{"compound": "HfNiRuZn", "space_group": "No. 47", "method": "DFT (r2SCAN)", "Ni quadrupolar coupling magnitude [MHz]": 12.8, "Ni NQR frequency ν_NQR (highest line) [MHz]": 7.10, "electric field gradient V_zz at Ru [×10²¹ V/m²]": -9.47, "EFG asymmetry parameter η at the Ru site": 0.40, "Ru quadrupolar coupling magnitude [MHz]": 105, "Ru NQR frequency ν_NQR (highest line) [MHz]": 30.7}
{"compound": "B2 CoGa", "space_group": "No. 221", "method": "DFT (r2SCAN)", "net spin moment [μ_B/atom]": 0.00}